DFT results

LDA gives MoRuSi (P6̄m2) a volume of the conventional unit cell (Z = 1) of 40.45 Å³ and a volume per atom of 13.48 Å³.
r²SCAN predicts that LiYSiO₄ (Cmcm) has a volume of the conventional unit cell of 329.6 Å³ and a number of atoms in the cell of 28.
HSE predicts that Ta₂Cu₂In (I4/mmm) has a volume of the conventional unit cell of 169.2 Å³, a number of formula units Z of 2 and a volume per atom of 16.92 Å³.
PET-OMat-S (machine-learned potential) gives TaSi4C5 (P3m1) a volume of the conventional unit cell (Z = 1) of 112.4 Å³.
PBEsol+U gives Ag₂HgSiSe₄ (I4̄2m) a volume of the conventional unit cell (Z = 2) of 402.7 Å³.
r²SCAN+U predicts that VSb2O6(OH) (P-1) has a volume of the conventional unit cell of 244.2 Å³ and a number of formula units Z of 2.
r²SCAN+U predicts that cubic MnZrF₆ (Fm3̄m) has a volume of the conventional unit cell of 561.3 Å³ and a number of formula units Z of 4.
r²SCAN predicts that SrCdAlF₇ (P2₁/c) has a volume of the conventional unit cell of 512.8 Å³ and a number of atoms in the cell of 40.
GGA-PBEsol predicts that LaCoNiP₂ (I4̄m2) has a volume of the conventional unit cell of 154.9 Å³ and a number of atoms in the cell of 10.
GGA-PBE gives HfMo₂N₃ (P3̄m1) a volume of the conventional unit cell (Z = 2) of 129.1 Å³ and a volume per atom of 10.76 Å³.
r²SCAN gives Dion–Jacobson layered perovskite CsSr₂Nb₃O₁₀ a volume of the conventional unit cell of 239.7 Å³, a number of atoms in the cell of 16 and a volume per atom of 14.98 Å³.
GGA-PBEsol gives ZrSi₂NbN₄ (Cmmm) a volume of the conventional unit cell (16 atoms) of 169.8 Å³.